PBEsol predicts that TaAl (space group P4/mmm, no. 123) has a volume of the unit cell (Z = 1) of 32.77 Å³.